Computed values

NaTbO2 (space group I41/amd) / DFT (r2SCAN) (remark: 4f moments left out) / total spin moment 0.00 μB/formula unit
Nb6GeTe (space group Pm-3) / DFT (r2SCAN) / total magnetic moment 0.00 μB per formula unit
Ti2Pt2Co3Cu (space group Pm) / DFT (PBEsol) (remark: another spin order may be lower) / total magnetic moment per formula unit 2.09 μB
ScRhCu2 (space group P4mm) / DFT (r2SCAN) / net moment 0.00 μB per formula unit
Ag4PbSI4 (space group P3m1) / PBE0 / total spin moment per formula unit 0.00 μB
Sm3CuSi2 (space group Pnma) / DFT (r2SCAN) (remark: 4f moments left out) / magnetic moment 1.7 μB/formula unit
MgAuSb (space group F-43m) / r2SCAN+rVV10 / total magnetic moment 0.00 μB per formula unit
LiBrO4·3H2O (space group P63mc) / r2SCAN+rVV10 / net moment per formula unit 0.00 μB
cubic lanthanum dihydride / DFT (PBEsol) / magnetic moment 0.00 μB/formula unit
Au(SO2)(AsF6) (space group P21/c) / DFT (r2SCAN) / net magnetic moment 0.00 μB/formula unit
Rb2BaSnTe4 (space group P212121) / r2SCAN+rVV10 / total spin moment 0.00 μB per formula unit
full-Heusler Co2FeAl / hybrid DFT (HSE06) / total magnetic moment per formula unit 5.01 μB
La3InO6 (space group Cmc21) / DFT (r2SCAN) / magnetic moment 0.00 μB/formula unit
CoPb3Sb (space group P42/mnm) / DFT (PBE) / magnetic moment per formula unit 0.00 μB
Sn3O2 (space group R-3m) / r2SCAN+rVV10 / net moment 0.00 μB/formula unit
NaSn2F5 (space group P42/nbc) / DFT (r2SCAN) / net moment 0.00 μB per formula unit
Si39C41 (space group C2) / r2SCANh / total spin moment per formula unit 0.00 μB
HoCCl6 (space group P63/m) / r2SCAN+rVV10 (remark: 4f moments left out) / net magnetic moment 0.00 μB/formula unit
MgZrRu2 (space group Fm-3m) / DFT (r2SCAN) / net magnetic moment 0.00 μB per formula unit
KH2Cl3 (space group P21) / r2SCAN+rVV10 / magnetic moment per formula unit 0.00 μB
Ca2PbI6 (space group P-31m) / r2SCAN+rVV10 / magnetic moment per formula unit 0.00 μB
NaLuS2 (space group C2/m) / DFT (r2SCAN) / magnetic moment per formula unit 0.00 μB
Ni7Pt3 (space group Pmm2) / DFT (r2SCAN) / total magnetic moment per formula unit 6.61 μB
Sr2FeRhO6 (space group Fm-3m) / r2SCAN+U / net magnetic moment 7.0 μB per formula unit
Rh2CoAl3 (space group P4/mmm) / PBEsol+SOC / magnetic moment per formula unit 0.23 μB
Cu3MgMn4O12 (space group Im-3) / DFT (PBE) / net moment 9.0 μB per formula unit
Fe2Pt3Co2 (space group C2/m) / hybrid DFT (HSE06) (remark: doubtful: the cell isn't fully relaxed; another spin order may be lower) / net moment 12.09 μB per formula unit
Sr4Ir3CrO12 (space group P-1) / PBE+U (remark: another spin order may be lower) / total spin moment per formula unit 2.64 μB
Li3Ni3VO8 (space group R-3m) / DFT (r2SCAN) (remark: another spin order may be lower) / net magnetic moment per formula unit 4.00 μB
ScB4 (space group P4/mbm) / DFT (r2SCAN) / total magnetic moment per formula unit 0.00 μB
cubic perovskite cesium strontium chloride / DFT (PBE) / net moment 0.00 μB per formula unit
CaGd2Se4 (space group Pnma) / PBE+U / total magnetic moment per formula unit 0.00 μB